{"compound": "rhombohedral C", "space_group": "R-3m", "system": "biaxially strained by -2% in the (0001) plane", "method": "rev-vdW-DF2", "strain perpendicular to the (0001) plane [%]": -0.525}